{"formula": "Fm-3m Au (110)/P31c Ge3N4 (10-10) junction", "xc": "r2SCAN+rVV10", "d_min (film–substrate) [Å]": 2.14, "interfacial dipole energy [eV]": -0.409}
{"formula": "P-42_1c Pd4Se (100)/P-4m2 Ga2AsP (100) [zincblende (110)] junction", "xc": "r2SCAN+rVV10", "d_min (film–substrate) [Å]": 2.27}
{"formula": "Fm-3m Au(110) on Fm-3m HfO2(110)", "xc": "r2SCAN+rVV10", "d_min (film–substrate) [Å]": 2.31, "interfacial dipole energy [eV]": 1.06}
{"formula": "C2/m TaSb2 (001)/P2_1/c HfO2 (11-1) junction", "xc": "r2SCAN+rVV10", "d_min (film–substrate) [Å]": 2.09, "interfacial dipole energy [eV]": -0.0563}
{"formula": "P3_121 GeO2 (10-10)/F-43m ZnS (110) junction", "xc": "r2SCAN+rVV10", "d_min (film–substrate) [Å]": 1.88}
{"formula": "P4/mmm MnPt (001)/P-3m1 NiTe2 (0001) junction", "xc": "r2SCAN+rVV10", "d_min (film–substrate) [Å]": 2.59}
{"formula": "P63/mmc Ti2AlC(0001) on Fm-3m GeTe(111)", "xc": "r2SCAN+rVV10", "d_min (film–substrate) [Å]": 2.69, "interfacial dipole energy [eV]": 0.47}
{"formula": "Immm V3B4 (001)/P4_2/mnm SnO2 (110) junction", "xc": "r2SCAN+rVV10", "d_min (film–substrate) [Å]": 1.81, "interfacial dipole energy [eV]": -1.71}
{"formula": "Cmcm HfGe2 (021)/Pnma LaLuO3 (100) junction", "xc": "r2SCAN+rVV10", "d_min (film–substrate) [Å]": 1.98, "interfacial dipole energy [eV]": 1.45}
{"formula": "I-42d SiO2(101) on R-3c IrF3(0001)", "xc": "r2SCAN+rVV10", "d_min (film–substrate) [Å]": 1.59}
{"formula": "I4/mmm In (101)/C2/c Ta2O5 (100) junction", "xc": "r2SCAN+rVV10", "d_min (film–substrate) [Å]": 2.44, "interfacial dipole energy [eV]": -0.50}
{"formula": "I4/mmm Gd2BiO2 (001)/Pnma SrCaGe (001) junction", "xc": "r2SCAN+rVV10", "d_min (film–substrate) [Å]": 2.73, "interfacial dipole energy [eV]": 2.18}